Computed values

Zr2Rh2Sn (No. 127)
functional: DFT (r2SCAN)
ε2^inter(3 eV): 19
ε2^inter(5 eV): 12

Na2Mg2(C2O4)3·2H2O (No. 14)
functional: r2SCAN+rVV10
ratio of bulk to shear moduli (K/G): 2.11
longitudinal sound velocity: 5.05 km s⁻¹
vt: 2.72 km s⁻¹
mean sound velocity vm: 3.04 km s⁻¹
ΘD: 409 K
lower limit of lattice thermal conductivity: 1.2 W/m-K

GaAlS2 (No. 140)
functional: LAK
mean atomic volume: 22.7 Å³ per atom

Ba2Hf3O8 (No. 12), point defect P_O (site 1 of 3), 1 out of 16
functional: MACE-MPA-0 (machine-learned potential)
substitutional energy: 5.84 eV

K2Ni3Se4 (Fmmm)
functional: DFT (r2SCAN)
minimum nickel–selenium bond distance d_min: 2.32 angstrom
minimum potassium–selenium bond distance d_min: 3.49 angstrom

Rb2PtCl6 (No. 225), point defect Li_i
functional: r2SCAN+rVV10 with HSE06 band edges
remark: further charges may be stable
E(+/0) - E_VBM: 2.11 eV
donor ionization energy (+/0): 1.04 eV

CrMnAsP (No. 6), 1/1 superlattice
functional: hybrid DFT (HSE06)
remark: doubtful: it relaxed to a cell whose proportions differ from the given one's by over 8%
magnetic moment per atom: 1.74 μB per atom

CaAu2ZnGa2 (No. 164)
functional: DFT (r2SCAN)
unscreened free-carrier plasma energy ħω_p: 6.30 eV
minimum unscreened plasma energy over polarizations: 3.36 eV
position of the lowest plasmon resonance: 12.64 eV
plasmonic figure of merit −ε′/ε″ at 633 nm: 0.12
solar absorptance at zero transmittance: 34 %
visible light transmission (VLT) through a 10 nm film: 21 %

HfS2 (No. 166), at a pressure of 1 GPa
functional: vdW-DF2
lowest optical-branch frequency at the BZ center (negative for an imaginary mode): 123.1 1/cm

La2Fe2Si2B (No. 12)
functional: DFT (r2SCAN)
d ln μ/d ln V of the magnetic moment μ: 2.83
bulk modulus B: 68.4 GPa

MgGeO3 (P21/m), -3% uniaxial strain along [010]
functional: r2SCAN+D3(BJ)
electron effective mass m*: 0.39 m_0

GeSiO4 (No. 152)
functional: derived from HSE06, and from the study of self-trapping (r2SCAN+rVV10, with the carrier's self-interaction removed), with any spin-orbit correction
calculated separation of the self-trapped hole level from the CBM (any SOC correction included in the gap): 4.50 eV

Ca3P2 (Ia-3)
functional: r2SCAN+rVV10
electron effective mass mn* (density of states): 1.5 m_0
effective density of states for electrons at T = 300 K: 4.5e+19 cm^-3
energy of the next conduction band above the lowest one: 0.00 eV
mh: 23 m_0
DOS effective mass m*_DOS (holes): 21 m_0
valence band effective density of states Nv at 300 K: 2.3e+21 cm^-3

La2Zn6Ge3 (No. 189), single arsenic impurity atom
functional: DFT (r2SCAN)
remark: it replaces Ge; with a chemical potential of -0.32 eV for the replaced atom
dissolution energy from the elemental solute: -0.52 eV

CaZr3N4 (No. 194)
functional: DFT (r2SCAN)
reflectance (λ = 450 nm): 15 %
reflectance (λ = 550 nm): 36 %
reflectance (λ = 633 nm): 83 %
reflectance (λ = 650 nm): 84 %

Sc3Si5/diamond(100) interface
functional: DFT (r2SCAN)
interfacial energy: 3.40 J m-2

La2Mg5Zn12 (No. 166)
functional: DFT (r2SCAN)
λ_dip (reflectance): 390 nm
reflectivity at the dip: 62 %

Ga1.875Y0.125O3 (C2/m), random alloy
functional: hybrid DFT (HSE06)
calculated energy gap including spin-orbit interaction: 4.15 eV
calculated Eg (direct): 4.32 eV

Ti6Ir5Ge (No. 12)
functional: DFT (r2SCAN)
minimum titanium–iridium bond distance d_min: 2.62 angstrom
minimum titanium–germanium bond distance d_min: 2.70 angstrom

MgZr2Ta (No. 47)
functional: DFT (r2SCAN)
mean atomic volume: 21.4 Å³ per atom

Na2AlGaTe4 (No. 121)
functional: DFT (r2SCAN)
electron effective mass m*: 0.28 m_0

Sm3YS4 (No. 221)
functional: DFT (PBEsol)
energy to promote an f electron to empty band states (Hubbard-I limit): 6.2 eV

CdAl2Se4 (Fd-3m)
functional: DFT (r2SCAN)
electron effective mass m*: 0.13 m_0

Ba3Sr3Sb2P4 (P-62m)
functional: r2SCAN+rVV10
valence-band hole effective mass within the ab plane: 1.1 m_0
c-axis hole effective mass: 0.48 m_0

Pd8CuBi2 (No. 12)
functional: DFT (r2SCAN)
minimum palladium–copper bond distance d_min: 2.65 angstrom
minimum palladium–bismuth bond distance d_min: 2.73 angstrom

Fr3EuF6 (No. 166)
functional: DFT (r2SCAN)
EFG Vzz (F): 0.60 ×10²¹ V/m²
F quadrupolar asymmetry parameter ηQ: 0.56

W2Ga (No. 140)
functional: PET-OMat-S (machine-learned potential)
formation energy per atom: 0.27 eV atom⁻¹

MgHfPdPt (F-43m)
functional: DFT (r2SCAN)
calculated band-gap energy: 0.00 eV

RbLiInI3 (No. 11)
functional: r2SCAN+rVV10
formation energy relative to the convex hull: 50 meV per atom
atomization energy per atom: 2.73 eV atom⁻¹
mass per unit volume: 3.76 g/cm³
spin-orbit-corrected formation energy per atom: -1.141 eV atom⁻¹

WO(AsO4) (No. 15)
functional: r2SCAN+U
formation energy per atom: -1.74 eV atom⁻¹

Ti2InN (No. 160)
functional: DFT (r2SCAN)
lowest optical-branch frequency at the BZ center (negative for an imaginary mode): 96.05 1/cm

Cs2NaBiCl6 (No. 148)
functional: r2SCAN+rVV10
effective mass of electrons in the (001) plane: 0.66 m_0
electron effective mass along c: 0.73 m_0